Computed values

compound & space group & method & remark & magnetic moment per formula unit [μB] \\
\hline
RuCoCu$_{2}$Al$_{2}$ intermetallic & #42 & vdW-DF & another spin order may be lower & 2.02 \\
iron nickel germanide FeNiGe & #189 & AM05 & other calculations of this phase find no net moment & 2.17 \\
triiron boride & #121 & DFT-r2SCAN & - & 6.72 \\
copper nickel oxide CuNiO$_{2}$ & #47 & optB88-vdW & - & 0.00 \\